Calculated properties

Crystal & Space group & Functional & Result \\
\hline
ordered Ag$_{2}$Te$_{0.5}$S$_{2.5}$ & No. 87 & PET-OMat-S (machine-learned potential) & volume of the conventional unit cell 394.9 Å³; number of atoms in the cell 20 \\
ZrTeS & P3m1 & r2SCAN+D4 & volume of the conventional unit cell (Z = 1) 82.32 Å³ \\
C$_{3}$OTi$_{4}$ & No. 65 & HSE12s & volume of the conventional unit cell 156.6 Å³; number of formula units Z 2 \\
Al$_{2}$MgSr & No. 160 & optPBE-vdW & volume of the conventional unit cell (hexagonal axes, Z = 3) 331.4 Å³ \\
AgBr$_{2}$Cu & No. 115 & PBE & volume of the conventional unit cell (4 atoms) 108.4 Å³ \\
BiCa$_{2}$Se$_{6}$Ti & No. 148 & PBEsol & volume of the conventional unit cell (hexagonal axes, 30 atoms) 792.9 Å³ \\
NiPt$_{3}$Si$_{4}$ & No. 6 & SevenNet-0 (machine-learned potential) & volume of the conventional unit cell (8 atoms) 116.8 Å³ \\
tetragonal strontium magnesium tungstate & - & PBEsol & volume of the conventional unit cell (Z = 2) 246.0 Å³ \\